Calculated properties

## NbVO5 [P21/m]
r²SCAN+D3(BJ) results
volume of the conventional unit cell: 167.0 Å³
number of atoms in the cell: 14

## tetragonal AsCrLaS [P4/nmm]
DFT (PBEsol) results
volume of the unit cell: 174.5 Å³
number of formula units Z: 2

## epsilon-Au3In
HSE06 hybrid DFT results
cell volume V (Z = 2): 147.3 Å³

## trigonal AgCaF6Y [P3]
r2SCAN meta-GGA results
unit cell volume (Z = 1): 113.4 Å³

## monoclinic ordered SrAl0.25In0.75 [Pm]
DFT (PBEsol) results
unit-cell volume (8 atoms): 277.1 Å³

## rutile magnesium difluoride [P4_2/mnm]
SevenNet-l3i5 (machine-learned potential) results
conventional cell volume: 67.79 Å³
number of atoms in the cell: 6

## rock-salt yttrium(III) nitride [Fm-3m]
r²SCAN+SOC results
conventional cell volume: 117.3 Å³
number of atoms in the cell: 8

## monoclinic C2F4LuSc3 [Cm]
HSE06 hybrid DFT results
unit-cell volume: 268.4 Å³
number of atoms in the cell: 20

## trigonal As2Bi2Hf3Ti [P3m1]
r2SCAN meta-GGA results
unit-cell volume (8 atoms): 174.4 Å³
volume per atom: 21.79 Å³

## triclinic BLiO6Si2 [P1]
r2SCAN meta-GGA results
unit-cell volume: 212.4 Å³
number of atoms in the cell: 20
volume per atom: 10.62 Å³

## tetragonal AgBi3Cu3 [I4mm]
r2SCAN meta-GGA results
conventional cell volume: 295.8 Å³
number of atoms in the cell: 14
volume per atom: 21.13 Å³

## cubic Al12GaY4 [Im-3m]
r2SCAN meta-GGA results
unit cell volume: 661.6 Å³
number of formula units Z: 2

## ZrIrLiAl [F-43m]
HSE12s results
unit-cell volume (Z = 4): 246.8 Å³

## rhombohedral tristrontium aluminate [R3c]
r2SCAN meta-GGA results
cell volume V (hexagonal axes, Z = 18): 3031 Å³

## monoclinic ordered Mg0.5Zn0.5O [Pm]
DFT (PBE) results
unit cell volume: 197.9 Å³
number of atoms in the cell: 16

## trigonal CGeSnZr [P3m1]
rev-vdW-DF2 results
volume of the unit cell (8 atoms): 162.7 Å³
volume per atom: 20.33 Å³

## AuLi [P63/mmc]
RPBE results
conventional cell volume (Z = 2): 76.41 Å³

## orthorhombic CuRhZr4 [Cmmm]
HSE06 hybrid DFT results
unit cell volume (12 atoms): 231.0 Å³

## tetragonal AlCu4Ge3Sr2 [P-4m2]
r2SCAN meta-GGA results
conventional cell volume: 183.6 Å³
number of atoms in the cell: 10

## ZnCoS2 [I-42d]
r2SCAN meta-GGA results
unit cell volume (Z = 4): 301.4 Å³

## orthorhombic CaCoSi [Pnma]
r2SCAN meta-GGA results
unit-cell volume: 200.5 Å³
number of atoms in the cell: 12

## TaSe2H [R3m]
DFT-LDA results
unit-cell volume (hexagonal axes, 12 atoms): 192.4 Å³

## cubic MoNb7 [Pm-3]
GFN1-xTB (tight binding) results
volume of the unit cell (8 atoms): 156.3 Å³

## tetragonal AlKSe2 [I-42d]
DFT-LDA results
volume of the unit cell: 425.4 Å³
number of atoms in the cell: 16